Calculated properties

Crystal & Space group & System & Theory & Result & observed \\
\hline
KLa2NbO6 & C2/m & (010)-plane biaxial strain: +3% & DFT-HSE06 & lowest q = 0 optical phonon frequency ν_opt (minus sign if imaginary) 81.29 cm-1 & - \\
strontium molybdate & R-3m & - & DFT-PBEsol & lowest q = 0 optical phonon frequency ν_opt (minus sign if imaginary) -284.5 cm-1; relative permittivity ε_r (electronic contribution, averaged over directions) 10.24; long-wavelength index of refraction (isotropic average) 3.200 & SrMoO4 (I41/a): refractive index 1.91 (at 589 nm) \\
Ca3AlO & Pm-3m & - & DFT-HSE06 & lowest q = 0 optical phonon frequency ν_opt (minus sign if imaginary) 151.4 cm-1 & - \\
VCdI4 & C2/m & - & r2SCAN+D3(BJ) & lowest q = 0 optical phonon frequency ν_opt (minus sign if imaginary) 52.27 cm-1 & - \\
AuBiTe2 & R-3m & on the lattice of InBiTe2 & rev-vdW-DF2 & lowest q = 0 optical phonon frequency ν_opt (minus sign if imaginary) -38.32 cm-1 & - \\
SnPbGe4S2Te4 & Cm & +1.5% biaxial strain in the (001) plane & PET-OMAD-S (machine-learned potential) & lowest q = 0 optical phonon frequency ν_opt (minus sign if imaginary) 42.91 cm-1 & - \\
γ-TiCu & - & sheared by +4.5% between the [100] and [001] axes & EAM (force field) & lowest q = 0 optical phonon frequency ν_opt (minus sign if imaginary) 162.1 cm-1 & - \\
CdPbN2 & I-42d & - & vdW-DF-cx & lowest q = 0 optical phonon frequency ν_opt (minus sign if imaginary) 77.57 cm-1 & - \\
PdCo3Si4 & R3 & - & DFT-PBEsol & lowest q = 0 optical phonon frequency ν_opt (minus sign if imaginary) 142.7 cm-1 & - \\
Mo2WSe6 & Cm & at a pressure of 0.5 GPa & r2SCAN+D3(BJ) & lowest q = 0 optical phonon frequency ν_opt (minus sign if imaginary) 117.2 cm-1 & - \\
MgZnSe2 & P3m1 & - & PET-OMAD-S (machine-learned potential) & lowest q = 0 optical phonon frequency ν_opt (minus sign if imaginary) 48.10 cm-1; direction-averaged lattice contribution to the thermal conductivity at 300 K 9.775 W m⁻¹ K⁻¹; lattice thermal conductivity perpendicular to the c axis at 300 K 10.30 W m⁻¹ K⁻¹; c-axis phonon thermal conductivity κ_ph at T = 300 K 8.733 W m⁻¹ K⁻¹; Tr(κ_L)/3 at 300 K with zero isotopic mass variance 10.25 W m⁻¹ K⁻¹ & - \\
CuSiP2 & I-42d & same cell size and shape as CuGeP2 & PET-MAD-S 1.6 (machine-learned potential) & lowest q = 0 optical phonon frequency ν_opt (minus sign if imaginary) 118.9 cm-1 & - \\
niobium(V) oxide & C2/m & uniaxial strain ∥ [100]: +0.8% & DFT-PBEsol & lowest q = 0 optical phonon frequency ν_opt (minus sign if imaginary) 86.95 cm-1; relative permittivity ε_r (electronic contribution, averaged over directions) 4.249; long-wavelength index of refraction (isotropic average) 2.061 & unstrained Nb2O5 (B, C2/c): refractive index 2.64 (at 632.8 nm) \\
PdNiP & P-62m & - & DFT-r2SCAN & lowest q = 0 optical phonon frequency ν_opt (minus sign if imaginary) 90.40 cm-1 & - \\
YHfAs & P4/nmm & - & DFT-HSE06 & lowest q = 0 optical phonon frequency ν_opt (minus sign if imaginary) 109.9 cm-1 & - \\
beta-selenium dioxide & - & under biaxial strain of +1.6% in the (001) plane, other dimensions fixed & PET-OMat-S+D3(BJ) (machine-learned potential) & lowest q = 0 optical phonon frequency ν_opt (minus sign if imaginary) 16.75 cm-1 & - \\
Al6PAs4Sb & P3m1 & on the lattice of Ga6PAs4Sb & PET-OMat-S (machine-learned potential) & lowest q = 0 optical phonon frequency ν_opt (minus sign if imaginary) 39.92 cm-1 & - \\
TaMoCo6 & P4/mmm & - & MACE-MPA-0 (machine-learned potential) & lowest q = 0 optical phonon frequency ν_opt (minus sign if imaginary) 116.5 cm-1 & - \\
Ca3AlGa2Si2NbO14 & C2 & uniaxial strain ∥ [100]: +1% & DFT-r2SCAN & lowest q = 0 optical phonon frequency ν_opt (minus sign if imaginary) 58.65 cm-1; relative permittivity ε_r (electronic contribution, averaged over directions) 3.284; long-wavelength index of refraction (isotropic average) 1.812 & - \\
CaInFeF6 & P3m1 & - & DFT-r2SCAN & lowest q = 0 optical phonon frequency ν_opt (minus sign if imaginary) -128.7 cm-1 & - \\
magnesium nitride & P63/mmc & (0001)-plane biaxial strain: -0.75% & SG4 & lowest q = 0 optical phonon frequency ν_opt (minus sign if imaginary) 136.2 cm-1 & - \\
Sr2SbBr & R-3m & - & DFT-PBEsol & lowest q = 0 optical phonon frequency ν_opt (minus sign if imaginary) 57.30 cm-1 & - \\
Mg6SeTe5 & R3 & under biaxial strain of +3% in the (10-10) plane, other dimensions fixed & DFT-r2SCAN & lowest q = 0 optical phonon frequency ν_opt (minus sign if imaginary) 46.89 cm-1 & - \\
lanthanum orthoantimonate & C2/c & same cell size and shape as LaBiO4 & DFT-r2SCAN & lowest q = 0 optical phonon frequency ν_opt (minus sign if imaginary) 49.39 cm-1; relative permittivity ε_r (electronic contribution, averaged over directions) 4.136; long-wavelength index of refraction (isotropic average) 2.034 & - \\
HfPdZn2 & F-43m & - & DFT (LDA) & lowest q = 0 optical phonon frequency ν_opt (minus sign if imaginary) 131.1 cm-1 & - \\
ordered InP0.2As0.4Sb0.4 & C2/m & sheared by +4.5% between the [001] and [010] axes & DFT-PBEsol & lowest q = 0 optical phonon frequency ν_opt (minus sign if imaginary) 34.91 cm-1 & - \\
TaVNbRu & P4mm & same cell size and shape as TaVMoRu & DFT-r2SCAN & lowest q = 0 optical phonon frequency ν_opt (minus sign if imaginary) 143.7 cm-1 & - \\
BaCo2Ge2 & I4/mmm & same cell size and shape as CaCo2Ge2 & DFT-r2SCAN & lowest q = 0 optical phonon frequency ν_opt (minus sign if imaginary) 159.8 cm-1 & - \\
WSSe & R3m & (0001)-plane biaxial strain: +1% & rev-vdW-DF2 & lowest q = 0 optical phonon frequency ν_opt (minus sign if imaginary) 198.1 cm-1 & - \\
RbNiSe2 & I-4m2 & - & PET-OMat-S (machine-learned potential) & lowest q = 0 optical phonon frequency ν_opt (minus sign if imaginary) 79.25 cm-1 & - \\
LaRu2Ge2 & I4/mmm & - & DFT-HSE06 & lowest q = 0 optical phonon frequency ν_opt (minus sign if imaginary) 105.2 cm-1 & - \\
C3FN & P21/m & - & rVV10 & lowest q = 0 optical phonon frequency ν_opt (minus sign if imaginary) 64.02 cm-1 & - \\